{"compound": "BaSrCa2Zn4Si4", "space_group": "C2/m", "method": "DFT-r2SCAN", "unit cell volume [Å³]": 556.2, "number of formula units Z": 2}
{"compound": "Sc2Au2Sn", "space_group": "P4/mbm", "method": "DFT-PBE", "unit cell volume [Å³]": 208.1, "number of formula units Z": 2}
{"compound": "Li2FBr", "space_group": "Pmmn", "method": "DFT-PBE", "unit cell volume (Z = 2) [Å³]": 119.0}
{"compound": "WMo2", "space_group": "I4/mmm", "method": "DFT-r2SCAN", "unit cell volume [Å³]": 94.32, "number of atoms in the cell": 6}
{"compound": "GaAl2N2As", "space_group": "I-4m2", "method": "DFT (LDA)", "unit cell volume (Z = 2) [Å³]": 165.9}
{"compound": "rock salt LiCl", "space_group": "Fm-3m", "method": "DFT-PBE", "unit cell volume [Å³]": 136.5, "number of formula units Z": 4}
{"compound": "CaCu5-type YCo5", "method": "SevenNet-l3i5 (machine-learned potential)", "unit cell volume [Å³]": 83.11, "number of atoms in the cell": 6}
{"compound": "PtSbSe", "space_group": "P213", "method": "DFT-r2SCAN", "unit cell volume (Z = 4) [Å³]": 260.9}
{"compound": "RbNiNpS4", "space_group": "P2_1/m", "method": "DFT-r2SCAN", "unit cell volume [Å³]": 335.2, "number of atoms in the cell": 14}
{"compound": "Ag3AuO4", "space_group": "P-1", "method": "DFT-PBEsol", "remark": "doubtful: it relaxed to a cell whose proportions differ from the given one's by over 8%", "unit cell volume [Å³]": 117.4, "number of formula units Z": 1, "volume per atom [Å³]": 14.68}
{"compound": "C17H10N5O8Se4", "space_group": "P-1", "method": "r²SCAN+D3(BJ)", "unit cell volume (88 atoms) [Å³]": 1040}
{"compound": "Ca4Ag4Bi3Sb", "space_group": "Pm", "method": "PBEsol0", "unit cell volume (Z = 1) [Å³]": 303.8, "volume per atom [Å³]": 25.32}
{"compound": "HgZn5S5Se", "space_group": "P3m1", "method": "DFT-r2SCAN", "unit cell volume (12 atoms) [Å³]": 252.0, "volume per atom [Å³]": 21.00}
{"compound": "NaGaO2", "space_group": "Pna21", "method": "SevenNet-0+D3(BJ) (machine-learned potential)", "unit cell volume (16 atoms) [Å³]": 212.8}
{"compound": "NbMo3S8", "space_group": "Pmm2", "method": "DFT (LDA)", "unit cell volume (12 atoms) [Å³]": 205.3}
{"compound": "K4Sr3Bi3Se10", "space_group": "C2/m", "method": "r²SCAN+rVV10", "unit cell volume [Å³]": 1214, "number of formula units Z": 2, "volume per atom [Å³]": 30.34}